Calculated properties

formula & space group & theory & remark & result \\
\hline
YLuAl2O6 & P-3m1 & MACE-MPA-0 (machine-learned potential) & - & volume of the conventional unit cell 117.3 Å³; number of formula units Z 1 \\
tristrontium dibismuthide & P$\bar{3}$m1, #164 & PBEsol & - & cell volume V 196.0 Å³; number of atoms in the cell 5; volume per atom 39.19 Å³ \\
barium scandium oxide (Ba$_3$Sc$_4$O$_9$) & R$\bar{3}$, #148 & r²SCAN+rVV10 & - & volume of the conventional unit cell (hexagonal axes, Z = 3) 684.5 Å³; volume per atom 14.26 Å³ \\
lithium palladium hydride (Li$_2$PdH$_3$) & Cmmm, #65 & r²SCAN & - & cell volume V (Z = 4) 186.2 Å³; volume per atom 7.760 Å³ \\
AlB2-type scandium diboride & P6/mmm, #191 & AM05 & - & volume of the conventional unit cell 29.43 Å³; number of atoms in the cell 3 \\
Y-Cu-In-Al compound YCuInAl$_4$ & P4/mmm, #123 & SevenNet-l3i5 (machine-learned potential) & - & conventional cell volume 133.6 Å³; number of formula units Z 1; volume per atom 19.09 Å³ \\
tin selenide (Sn$_3$Se$_5$) & Pnma, #62 & r²SCAN+rVV10 & - & cell volume 888.3 Å³; number of atoms in the cell 32 \\
NaSiTe$_2$ & P2$_1$, #4 & r²SCAN+rVV10 & - & cell volume (32 atoms) 1061 Å³ \\
Hf-Sc-Ir compound HfScIr$_2$ & Pm$\bar{3}$m, #221 & r²SCAN+rVV10 & - & unit cell volume (Z = 4) 271.2 Å³ \\
lanthanum zinc antimonide (La$_2$ZnSb$_4$) & P$\bar{4}$m2, #115 & r²SCAN & - & unit cell volume 202.4 Å³; number of formula units Z 1; volume per atom 28.91 Å³ \\
indium(III) phosphate & Pnma, #62 & LDA & - & cell volume 291.0 Å³; number of formula units Z 4; volume per atom 12.13 Å³ \\
neptunium monophosphide & Fm$\bar{3}$m, #225 & OFR2 & - & volume of the unit cell (8 atoms) 176.8 Å³ \\
rock-salt SrO & Fm-3m & N12 & - & volume of the unit cell (Z = 4) 134.7 Å³ \\
rubidium iridium sulfide (RbIrS$_2$) & P$\bar{3}$m1, #164 & r²SCAN & - & conventional cell volume (Z = 1) 85.80 Å³; volume per atom 21.45 Å³ \\
germanium & I4$_1$/amd, #141 & PBE & - & volume of the conventional unit cell 95.46 Å³; number of atoms in the cell 4 \\
Ti-Mo-Pd compound TiMoPd$_4$ & C2/m, #12 & r²SCAN & - & cell volume (12 atoms) 178.4 Å³; volume per atom 14.87 Å³ \\
Ti-W compound Ti$_3$W & Cmcm, #63 & PBEsol & - & cell volume (Z = 4) 256.4 Å³; volume per atom 16.02 Å³ \\
CdMg$_3$S$_3$Te & R3m, #160 & r²SCAN & - & cell volume (hexagonal axes) 616.9 Å³; number of formula units Z 3; volume per atom 25.71 Å³ \\
LiBaB8 & P4/nmm & r²SCAN & - & cell volume (60 atoms) 620.4 Å³; volume per atom 10.34 Å³ \\
scandium aluminum telluride (ScAlTe$_3$) & P2$_1$/m, #11 & LDA & - & unit cell volume 306.2 Å³; number of formula units Z 2; volume per atom 30.62 Å³ \\
Sr4Se3 & R-3m & r²SCAN+rVV10 & - & cell volume (hexagonal axes) 721.1 Å³; number of formula units Z 3 \\
Ta & Im-3m & PBE & - & volume of the unit cell (2 atoms) 36.35 Å³; volume per atom 18.17 Å³ \\
α-Sn & Fd-3m & optB86b-vdW & - & unit cell volume (8 atoms) 285.9 Å³ \\
delta-TiCu & P4/mmm, #123 & PET-OMat-S (machine-learned potential) & doubtful: it relaxed to a cell whose proportions differ from the given one's by over 8% & volume of the unit cell (Z = 1) 28.81 Å³; volume per atom 14.40 Å³ \\
Co-Pd compound Co$_3$Pd$_5$ & Cmmm, #65 & r²SCAN+rVV10 & - & unit cell volume 216.6 Å³; number of formula units Z 2 \\
cubic sodium thioantimonate & - & PBEsol & - & unit-cell volume (Z = 2) 359.5 Å³ \\
aluminum tin oxide (Al$_2$SnO$_4$) & Ama2, #40 & r²SCAN+rVV10 & - & volume of the conventional unit cell (28 atoms) 387.2 Å³ \\
Fe-Cu compound Fe$_3$Cu & Fm$\bar{3}$m, #225 & MACE-MPA-0 (machine-learned potential) & - & unit-cell volume (16 atoms) 188.5 Å³ \\
yttrium osmium silicide (YOs$_2$Si$_2$) & I4/mmm, #139 & PET-OMAD-S (machine-learned potential) & - & conventional cell volume 164.0 Å³; number of formula units Z 2 \\
AgCuHgPbTe$_4$ & I$\bar{4}$, #82 & HSE06 & - & cell volume 526.7 Å³; number of formula units Z 2 \\
K$_2$TiO$_2$S & C2/c, #15 & HSE06 & - & conventional cell volume 470.9 Å³; number of atoms in the cell 24 \\
rock-salt ZnO & Fm-3m & PBEsol & - & unit-cell volume 77.65 Å³; number of formula units Z 4; volume per atom 9.707 Å³ \\